crystal & space group & system & functional & remark & result & observed \\
\hline
orthorhombic Mg$_{5}$OSe$_{4}$ & Immm & - & r2SCAN & - & calculated density 4.153 g/cm3; mean nearest-neighbor separation 2.530 Å; lattice parameter along the a axis 3.640 Å; length of lattice vector b 5.307 Å; lattice constant c 18.77 Å; avg. NN distance at the O site (6 neighbors) 2.437 Å & - \\
tetragonal Gd$_{2}$CaS$_{2}$F$_{4}$ & I4/mmm & - & r2SCAN & - & CBM effective mass 0.62 m0 & - \\
Zr$_{2}$Si$_{0.25}$Ni$_{0.75}$ & I4/mcm & statistically disordered mixed crystal & r2SCAN & - & mean atomic volume 18.6 Å³ per atom & - \\
La4CuAu2Ge & Pmm2 & - & PBEsol & - & calculated density 8.696 g/cm3; mean nearest-neighbor separation 2.959 Å; lattice parameter along the a axis 4.150 Å; length of lattice vector b 4.491 Å; lattice constant c 11.12 Å; average distance from Au to its 9 nearest neighbors 3.092 Å & - \\
ferroelectric NbLiO$_{3}$ & R3c & indium replacing lithium ($\mathrm{In_{Li}}$) & HSE06 & further charges may be stable & transition level ε(2+/+) measured from the VBM 4.33 eV; transition level ε(2+/+) measured down from the CBM 0.80 eV & - \\
Fr2TlScF6 & Fm-3m & - & r2SCAN & - & hull distance 0.0 meV/atom; calculated density 6.39 g/cm3; formation energy with SOC -3.297 eV per atom & - \\
monoclinic BeZnSe$_{2}$ & Cm & - & r2SCAN & - & hull distance 19 meV/atom; cohesive energy E$_{c}$ 3.46 eV per atom; calculated density 4.87 g/cm3 & - \\
tetragonal Zn$_{4}$MgSSe$_{4}$ & I$\bar{4}$m2 & uniaxial strain ε = -2% along [001] & r2SCAN & - & lowest q = 0 optical phonon frequency ν$_{opt}$ (minus sign if imaginary) 50.67 cm-1 & - \\
tetragonal TlNaCl$_{4}$ & I4$_{1}$/a & - & r2SCAN + SOC & - & spin-orbit-induced spin splitting in the valence band 0.00 meV; linear-in-k valence-band spin-splitting parameter 0.00 eV Å; SOC-induced conduction-band spin splitting 0.00 meV; spin-splitting parameter α of the conduction band 0.00 eV Å & - \\
hexagonal GaMnSm$_{3}$S$_{7}$ & P6$_{3}$ & - & r2SCAN & - & Weiss constant θ without 4f-electron moments -389 K; slowest magnon speed 1.3 km s⁻¹ & - \\
Ca2Rh5Ga2Ge & P4/mbm & - & r2SCAN & - & Ca 3d projected DOS at the Fermi level (states/eV per Ca atom) 0.11; Rh 4d projected DOS at the Fermi level (states/eV per Rh atom) 0.29; Ga 4s projected DOS at the Fermi level (states/eV per Ga atom) 0.008; Ga 4p projected DOS at the Fermi level (states/eV per Ga atom) 0.14; Ge 4s projected DOS at the Fermi level (states/eV per Ge atom) 0.005; Ge 4p projected DOS at the Fermi level (states/eV per Ge atom) 0.19 & - \\
tetragonal KBrF$_{4}$ & I4/mcm & - & r2SCAN & - & electronic contribution to the dielectric constant 2.26; lattice contribution to the static dielectric constant 3.29; refr. index 1.50; birefringence Δn 0.093; R (below E$_{g}$) 0.040; electronic polarizability 7.44 Å³ per formula unit & - \\
orthorhombic Ni$_{2}$Y$_{7}$TeSe & Imm2 & uniaxial strain ε = -0.5% along [001] & r2SCAN & doubtful: the average over energy may be far from the value at the Fermi level itself, and can even change the other way & electronic DOS in a window of about ±0.4 eV centered on the Fermi energy 0.835 states/eV per atom & - \\
orthorhombic PtCaGe$_{2}$ & Immm & n-type conduction & r2SCAN + SOC & The undoped crystal's own electrons and holes change the coefficient by 10 μV/K or more up to 10²⁰ per cm³ at 300 K, up to 10²¹ at 600 K and up to 10²¹ at 900 K, and the second set's often at heavier doping and lower temperature too. Those values hang on the overlap, and on giving electrons and holes the same relaxation time. HSE06 gives these bands no gap & S (600 K, doping 1e+18 cm⁻³) -11 uV/K; S (600 K, doping 1e+19 cm⁻³) -11 uV/K; S (600 K, doping 1e+20 cm⁻³) -11 uV/K; S (600 K, doping 1e+21 cm⁻³) -7 uV/K & - \\
tetragonal YCd$_{2}$Si$_{2}$ & I4/mmm & - & HSE06 & doubtful: it includes the strain energy of another functional's geometry & ΔE$_{f}$ -0.20 eV per atom & - \\
cubic RhAsTe & P2$_{1}$3 & for T = 300 K & r2SCAN & - & third- to second-order force ratio F$_{3}$/F$_{2}$ in percent at classical thermal displacements 12; percentage contribution of four-phonon processes to the scattering of heat-carrying phonons 5; coherence contribution to lattice thermal conductivity in percent 1 & - \\
monoclinic C$_{5}$H$_{10}$N$_{2}$O$_{5}$ & C2/c & - & r2SCAN+rVV10 shifted to the HSE06 gap & - & direct-transition absorption onset at α = 1 × 10⁴ cm⁻¹ 6.70 eV; calculated onset–gap separation (E$_{onset}$ − E$_{gap}$) 0.13 eV; direct-transition absorption onset at α = 10 × 10⁴ cm⁻¹ 7.25 eV; α$_{dir}$(589 nm) 0.00 per μm; limiting efficiency of a 0.5-micrometre-thick solar cell based on the direct absorption spectrum 0.0 % & - \\
zinc-blende HgSe & F-43m & -1.5% uniaxial strain along [111], other dimensions held & PBEsol & - & calculated band gap 0.00 eV & unstrained HgSe (F-43m): band gap = 0.0 eV (zero-gap material) \\
CoIr3 & Pm-3m & - & r2SCAN & - & magnetization M 0.00 μB/atom & - \\
antifluorite K$_{2}$Te(111) on a cubic AlP(110) substrate & - & - & r2SCAN+rVV10 & - & W$_{sep}$ 0.19 J/m2; shortest interatomic distance across the interface 3.23 Å; interface dipole -1.10 eV & - \\
Ca2Pd3 & Immm & - & r2SCAN & - & interband ε$_{2}$ at 0.5 eV 59; interband ε$_{2}$ at 0.75 eV 27; interband ε$_{2}$ at 1 eV 20; interband ε$_{2}$ at 1.25 eV 14; interband ε$_{2}$ at 1.5 eV 13; interband ε$_{2}$ at 2 eV 12 & - \\
orthorhombic GaLi$_{3}$GeO$_{5}$ & Pna2$_{1}$ & - & r2SCAN & - & C44 51.5 GPa; C55 46.3 GPa; C66 45.1 GPa & - \\
monoclinic Zn$_{6}$Pt$_{2}$Rh & C2/m & - & r2SCAN & - & ħω_p (intraband, unscreened) 6.15 eV; smallest principal Drude plasma energy ħω_p 4.95 eV; lowest plasmon frequency 13.07 eV; localised surface plasmon Q factor (−ε$_{1}$/ε$_{2}$) for 633 nm light 0.46; solar absorptance of an opaque sample 34 %; visible transmittance T$_{vis}$ at a film thickness of 10 nm 28 % & - \\
cubic BaSe(100) covered by cubic SrTe(100), fit 2 & - & - & r2SCAN+rVV10 with HSE06 band edges & - & valence band offset of SrTe with respect to BaSe 0.476 eV; conduction band offset of SrTe with respect to BaSe 0.00583 eV & - \\
tetragonal AlAuS$_{2}$ & P4$_{2}$/m & - & r2SCAN+D3(BJ) & - & calculated density 4.816 g/cm3; mean nearest-neighbor separation 2.293 Å; lattice parameter along the a axis 5.746 Å; lattice constant c 6.017 Å; minimum pair distance r$_{min}$ around Au sites 2.311 Å & - \\
cubic FeSrO$_{3}$ & - & - & r2SCAN & - & mean atomic volume 11.2 Å³ per atom & - \\
cubic SnZnNi & F$\bar{4}$3m & - & HSE06 & - & calculated band gap 0.00 eV & - \\
cubic AlCoMnTa & F$\bar{4}$3m & hole-type charge carriers & r2SCAN + SOC & The undoped crystal's own electrons and holes change the coefficient by 10 μV/K or more up to 10¹⁹ per cm³ at 600 K and up to 10²⁰ at 900 K, and the second set's often at heavier doping and lower temperature too. Those values hang on the gap, and on giving electrons and holes the same relaxation time. HSE06 gives these bands a gap of 1.33 eV & S (300 K, doping 1e+18 cm⁻³) 563 uV/K; S (300 K, doping 1e+19 cm⁻³) 371 uV/K; S (300 K, doping 1e+20 cm⁻³) 204 uV/K; S (300 K, doping 1e+21 cm⁻³) 79 uV/K & - \\
hexagonal Al$_{3}$Cu$_{2}$IrY$_{3}$ & P$\bar{6}$2m & - & AM05 & - & electronic DOS in a window of about ±0.4 eV centered on the Fermi energy 0.837 states/eV per atom & - \\
ScInAlN3 & C2/c & (010) surface, 14.0 Å film & PBEsol & - & work function φ 4.75 eV & - \\
La8CuAl2 & C2/m & - & r2SCAN & - & L* 85; CIELAB a* 0.00; CIELAB b* 0.00; C*$_{ab}$ 0.00 & - \\
InAl2P3 & Imm2 & -1.2% biaxial strain in the (001) plane & SevenNet-0 (machine-learned potential) & - & strain energy E$_{s}$ 2.152 meV/atom; direction-averaged in-plane stress σ$_{ip}$ (positive for tension) -1.278 GPa & - \\